[HSE06+BSE] BiBaAsO6 [P312]: binding energy of the first direct exciton = 0.692 eV
[HSE06+BSE] SrGa2B2O7 [R32]: binding energy of the first direct exciton = 1.367 eV, energy of the first bright exciton = 4.389 eV, refractive index n at 589 nm with electron-hole interaction = 1.687
[HSE06+BSE] CaH4Se2Br2 [C2/m]: binding energy of the first direct exciton = 1.165 eV, energy of the first bright exciton = 3.602 eV, refractive index n at 589 nm with electron-hole interaction = 1.932
[HSE06+BSE] Fe2AgIO6 [R3]: binding energy of the first direct exciton = 0.546 eV, energy of the first bright exciton = 2.812 eV, refractive index n at 589 nm with electron-hole interaction = 2.648
[HSE06+BSE] anhydrite (CaSO4) [Cmcm], -1.6% uniaxial strain along [100]: binding energy of the first direct exciton = 1.496 eV, energy of the first bright exciton = 7.308 eV, refractive index n at 589 nm with electron-hole interaction = 1.713; vs lab value: unstrained CaSO4 (Cmcm): refractive index 1.57 (anhydrous)
[HSE06+BSE] AlAg2LiF6 [Fm-3m]: binding energy of the first direct exciton = 1.847 eV, refractive index n at 589 nm with electron-hole interaction = 1.640
[HSE06+BSE] LaAsO3 [R3m], constrained to the LuAsO3 lattice (remark: doubtful): binding energy of the first direct exciton = 0.547 eV, refractive index n at 589 nm with electron-hole interaction = 1.993
[HSE06+BSE] C2H6N10O2 [P-1], -1% biaxial strain in the (001) plane: binding energy of the first direct exciton = 1.685 eV, energy of the first bright exciton = 3.434 eV, refractive index n at 589 nm with electron-hole interaction = 1.905
[HSE06+BSE] CaCsSbCl6 [P312]: binding energy of the first direct exciton = 1.218 eV, energy of the first bright exciton = 3.243 eV, refractive index n at 589 nm with electron-hole interaction = 1.973
[G0W0+BSE] SrGeSO6 [P312]: binding energy of the first direct exciton = 1.301 eV, refractive index n at 589 nm with electron-hole interaction = 1.793
[G0W0+BSE] GaNaGeO4 [I-4]: binding energy of the first direct exciton = 0.863 eV, energy of the first bright exciton = 5.997 eV, refractive index n at 589 nm with electron-hole interaction = 1.662
[HSE06+BSE] HfSiO4 [I41/amd]: binding energy of the first direct exciton = 1.024 eV, energy of the first bright exciton = 6.606 eV, refractive index n at 589 nm with electron-hole interaction = 2.018